Simulation summary

At the r2SCAN, from the optical spectrum level, Zr5Al3 [I4/mcm] shows a free-carrier plasma frequency ω_p of 2.36 eV.

At the r2SCAN, from the optical spectrum level, Sc7Ir2S2 [Imm2, no. 44] shows a free-carrier plasma frequency ω_p of 1.37 eV.